Calculated properties

Calculations on huanghoite (BaCe(CO3)2F) with r2SCAN+U yield a m_e* in the ab plane of 36 m₀.
Calculations on I41md NbAs(101) on F-43m SiC(110) with r2SCAN+rVV10 (remark: this method failed a lab check: work of separation) yield a separation work of 2.67 J/m².
With DFT (PBEsol), we obtain for FeAsS [P21/c] (at 1.5 GPa) a Hill shear modulus of 133.0 GPa, an aggregate Young's modulus Y (VRH) of 317.2 GPa, a VRH Poisson's ratio of 0.193, a longitudinal wave speed c_L in a polycrystal of 7.303 km/s and a transverse sound velocity v_t of the polycrystalline aggregate of 4.506 km/s.
Calculations on tin sesquiselenide (Sn2Se3) [Cc, No. 9] (300 K) with r2SCAN+rVV10 yield a phonon frequency at which cumulative κ_lat reaches 50% of the total of 24 cm-1 and a phonon frequency at which cumulative κ_lat reaches 90% of the total of 74 cm-1.
With r2SCAN meta-GGA, we obtain for a substitutional lead impurity at the indium site (Pb_In) (site 2 of 2) in La9In3N2 [P-3m1, No. 164] (1 in every 6 substituted) an a-axis lattice constant of 7.277 Å, a unit-cell parameter c of 8.914 Å, a mean dopant–neighbour distance over the 12 closest atoms of 3.646 Å and a ΔV_atom/V_atom of -0.113 %.
With r2SCAN meta-GGA, we obtain for NiCuSb2 [P-3m1, No. 164] an intensity reflection coefficient at 450 nm of 57 %, an intensity reflection coefficient at 550 nm of 66 %, an intensity reflection coefficient at 633 nm of 72 % and an intensity reflection coefficient at 650 nm of 72 %.
Calculations on lutetium pyrosilicate (Lu2Si2O7) [P4_32_12, No. 96] (600 K) with r2SCAN meta-GGA yield a κ_ph of 3.4 W/(m·K), a phonon thermal conductivity of the isotopically pure crystal of 3.4 W/(m·K), a phonon thermal conductivity κ_ph in grains of size 100 nm of 2.5 W/(m·K), a lattice thermal diffusivity of 1.1 mm²/s, a heat capacity at constant volume (C_v) of 3.13 MJ/(m³ K) and a heat-capacity-weighted anharmonic phonon linewidth as a percentage of frequency of 2.8.
With r2SCAN meta-GGA, we obtain for CaErIr2(103) surface [P4/mmm, No. 123] a work function of 3.1 eV.
Calculations on Rb3Li2PbCl9 [P-3m1] with r2SCAN+rVV10 shifted to the HSE06 gap yield a calculated excess of the optical onset over the energy gap of 0.66 eV, an E_onset (direct absorption, α = 10/μm) of 2.76 eV, an α at 589 nm (direct transitions only) of 0.31 per μm and an ideal solar cell efficiency for a 0.5 μm thick absorber with direct absorption only of 13.8 %.
With r2SCAN + spin-orbit coupling, we obtain for conduction-band electrons in Cs2Hg3Ge2S8 [P-1, No. 2] a (PF/τ)_max (300 K) of 5.8 ×10¹⁰ W/(m K² s), a (PF/τ)_max (600 K) of 14 ×10¹⁰ W/(m K² s) and a (PF/τ)_max (900 K) of 22 ×10¹⁰ W/(m K² s).
Calculations on D019 Ni3Sn with r2SCAN meta-GGA yield a bare intraband plasma frequency ħω_p of 4.03 eV, a lowest bare plasma energy over all polarisations of 3.28 eV, a lowest plasmon energy of 15.71 eV, a plasmonic figure of merit −ε′/ε″ at 633 nm of 0.33, a percentage of solar radiation absorbed by an opaque slab of 38 % and a VLT (10 nm film) of 29 %.
Calculations on Ti2VW [Fm-3m, No. 225] with PET-OMat-S (machine-learned potential) yield a minimum optical phonon frequency ω_min at the Γ point (imaginary modes negative) of 58.02 cm-1.
With r2SCAN meta-GGA, we obtain for Pd6Cu5Si [Cmmm, No. 65] an enthalpy of formation of -0.3 eV atom⁻¹.
With r2SCAN meta-GGA, we obtain for La2RuAgN [P4/mmm] a Ru–N nearest-neighbor distance of 1.92 Å, a La–N nearest-neighbor distance of 2.65 Å and a La–Ag nearest-neighbor distance of 3.27 Å.
With HSE06 + spin-orbit coupling, we obtain for an Al0.6875Ga0.3125As0.75P0.25/In0.125Ga0.875As heterostructure grown on In0.625Ga0.375P(001) a CBM of In0.125Ga0.875As relative to Al0.6875Ga0.3125As0.75P0.25 of -0.345 eV, a VBM of Al0.6875Ga0.3125As0.75P0.25 relative to In0.125Ga0.875As of -0.425 eV, a calculated band gap E_g of Al0.6875Ga0.3125As0.75P0.25 of 1.80 eV and a calculated band gap E_g of In0.125Ga0.875As of 1.03 eV.
Calculations on Hf4NbIr3 [I4/mmm] with r2SCAN meta-GGA yield a Nb NQCC (absolute value) of 15.5 MHz and a highest NQR transition frequency for Nb of 2.58 MHz.
Calculations on Y2Mg3Ni2 [C2/m, No. 12] with r2SCAN meta-GGA yield a spectral width of the indefinite-permittivity range of 0.00 eV and an average imaginary part of the interband relative permittivity (800–2500 nm) of 41.
With r2SCAN meta-GGA, we obtain for low-temperature phase manganese bismuth [P6_3/mmc, No. 194] a G-modulus of 26.1 GPa, a Young's modulus E of 66.5 GPa, a Poisson coefficient of 0.28, a mass per unit volume of 9.01 g/cm^3, an inverse volume compressibility of 47.8 GPa and an A_U of 0.68. In the lab, it shows a density of 8.8 g/cm³ (hexagonal).
With r2SCAN with HSE06 band edges, we obtain for the sodium vacancy (V_Na) in elpasolite Cs2NaScF6 [Fm-3m, No. 225] (remark: further charges may be stable) a zero-phonon transition energy for electron capture by the q = 0 defect of 7.28 eV, a relaxation energy for electron capture in charge state 0 of 1.98 eV, an average phonon energy ⟨ħω⟩ for electron trapping at a defect of charge 0 of 33 meV, a lower limit on the Huang–Rhys factor for electron capture by a center of charge 0 of 60.1, a classical barrier height E_b for radiationless electron capture at defect charge 0 of 3.54 eV and an E_em (radiative e⁻ capture, initial charge 0) of 5.30 eV.
Calculations on TiRhPtIn [I-4m2, No. 119] with r2SCAN meta-GGA yield an occupation n_5s per In atom of 1.1, an occupied In 5s band centre relative to E_F of -7.12 eV, an occupation n_5p per In atom of 2.4 and an occupied In 5p band centre relative to E_F of -4.01 eV.
Calculations on ZnCoAs2O7 [P2_1/c, No. 14] with HSE06 hybrid DFT yield a calculated VBM–CBM gap of 3.5 eV.
Calculations on a random alloy of Cu0.75Ag0.25InTe2 [I-42d] with HSE06 hybrid DFT yield a calculated VBM–CBM gap of 1.0 eV.
With r2SCAN meta-GGA, we obtain for Ti2Ta4C3Sb3 [C2/c, No. 15] a product of resistivity and electron mean free path along the least favourable axis of 21.7 ×10⁻¹⁶ Ω m².
With r2SCAN+U + spin-orbit coupling, we obtain for BaNiO2 [Cmcm] a Seebeck tensor component S_aa at 900 K without doping of -767 uV/K, a Seebeck coefficient S_b of the undoped material at 900 K of -952 uV/K and a Seebeck coefficient S_c of the undoped material at 900 K of 416 uV/K.
Calculations on BaYInO4 [P2_1/c, No. 14] with r2SCAN meta-GGA yield an In–O nearest-neighbor distance of 2.10 Å, an Y–O nearest-neighbor distance of 2.18 Å and a Ba–O nearest-neighbor distance of 2.64 Å.
With a hydrogen-like model (on r2SCAN's band mass), we obtain for the oxygen vacancy (V_O) in HgCdIn6Ge6Sb2O28 [R-3m, No. 166] (remark: a hydrogen-like estimate) a donor ionisation energy E_C − E_D calculated with HSE06 of 0.00 eV and an energy distance from the anion vacancy's deepest charge transition level to the closer band edge with the HSE06 hybrid functional of 0.02 eV.
Calculations on Al3AsSe3 [Cm] with r2SCAN+rVV10 and r2SCAN yield a Fröhlich polaron coupling constant for holes of 1.12, a stabilisation energy of the hole polaron of 45 meV, a polaron effective mass m_p* (holes) of 1.4 m₀ and an effective longitudinal optical phonon frequency of 37 meV.
With r2SCAN with HSE06 band edges, we obtain for N on Sn's site in Ca2Sn [Pnma] an ε(0/+) − E_v of 0.14 eV and an E_c − ε(0/+) of 0.26 eV.
Calculations on C10H22Cl4N2Pd [P2_1/c, No. 14] with r2SCAN+rVV10 yield a Bader partial charge averaged over N sites of -1.11 e, a Bader partial charge averaged over H sites of 0.12 e, a Bader partial charge averaged over Pd sites of 0.66 e, a Bader partial charge averaged over C sites of 0.12 e and a Bader partial charge averaged over Cl sites of -0.57 e.
With r2SCAN meta-GGA, we obtain for Hf5Al3 [P6_3/mcm, No. 193] a volume scaling exponent of the magnetic moment of -0.25 and an inverse volume compressibility of 117 GPa.
Calculations on ScTiNi [Pnma, No. 62] with r2SCAN meta-GGA yield an intensity reflection coefficient at 450 nm of 46 %, an intensity reflection coefficient at 550 nm of 47 %, an intensity reflection coefficient at 633 nm of 48 % and an intensity reflection coefficient at 650 nm of 49 %.
Calculations on an interstitial carbon atom (C_i) in beta-gallium oxide with DD-RSH-CAM (remark: further charges may be stable) yield an ε(2+/4+) − E_v of 3.30 eV, an E_c − ε(2+/4+) of 2.43 eV, an ε(0/2+) − E_v of 4.56 eV and an E_c − ε(0/2+) of 1.17 eV.